| compound | symmetry | method | remark | result |
|---|---|---|---|---|
| NaCo(SO4)F·2H2O | P2_1/m | r2SCAN+U | - | elastic constant (C46) -9.6 GPa |
| Rb2U2O7 | P21/c | r²SCAN | - | elastic constant (C11) 82.7 GPa; elastic constant (C12) 40.0 GPa; elastic constant (C13) 30.2 GPa; elastic constant (C22) 125 GPa; elastic constant (C23) 56.2 GPa; elastic constant (C33) 171 GPa |
| hexagonal LaNi$_{3}$Zn$_{2}$ | No. 191 | r²SCAN | - | elastic constant (C11) 186 GPa; elastic constant (C12) 84.8 GPa; elastic constant (C13) 83.5 GPa; elastic constant (C33) 212 GPa; elastic constant (C44) 43.6 GPa |
| orthorhombic Ba$_{3}$ZnIn | No. 63 | r2SCAN+rVV10 | - | elastic constant (C44) 9.5 GPa; elastic constant (C55) 11.7 GPa; elastic constant (C66) 9.5 GPa |
| monoclinic ScNb$_{3}$Mn$_{8}$ | No. 8 | r²SCAN | - | elastic constant (C44) 87.2 GPa; elastic constant (C55) 83.1 GPa; elastic constant (C66) 95.6 GPa; elastic constant (C15) -2.6 GPa; elastic constant (C25) 1.4 GPa; elastic constant (C35) 5.5 GPa |
| LaPtSb | P63mc | r2SCAN+rVV10 | - | elastic constant (C11) 178 GPa; elastic constant (C12) 117 GPa; elastic constant (C13) 60.7 GPa; elastic constant (C33) 104 GPa; elastic constant (C44) 42.7 GPa |
| Ag4Zn3Al2 | P-1 | r²SCAN | - | elastic constant (C11) 163 GPa; elastic constant (C12) 74.1 GPa; elastic constant (C13) 72.2 GPa; elastic constant (C22) 158 GPa; elastic constant (C23) 76.9 GPa; elastic constant (C33) 181 GPa |
| orthorhombic Mg$_{14}$ZnMnO$_{16}$ | No. 47 | r2SCAN+U | - | elastic constant (C11) 299 GPa; elastic constant (C12) 102 GPa; elastic constant (C13) 102 GPa; elastic constant (C22) 300 GPa; elastic constant (C23) 102 GPa; elastic constant (C33) 297 GPa |
| monoclinic Rb$_{3}$PaSn$_{2}$S$_{6}$ | No. 12 | r2SCAN+rVV10 | - | elastic constant (C46) 12.3 GPa |
| monoclinic AgPdTe$_{4}$ | No. 12 | r2SCAN+rVV10 | - | elastic constant (C46) -6.3 GPa |
| β-CsCoO$_{2}$ | - | r2SCAN+U | elastically unstable | elastic constant (C11) 107 GPa; elastic constant (C12) 20.9 GPa; elastic constant (C13) 27.8 GPa; elastic constant (C22) 48.6 GPa; elastic constant (C23) 24.9 GPa; elastic constant (C33) 66.2 GPa |
| triclinic Mg$_{2}$ScWO$_{6}$ | No. 1 | r2SCAN+U | - | elastic constant (C45) -0.2 GPa; elastic constant (C46) -5.1 GPa; elastic constant (C56) 3.1 GPa |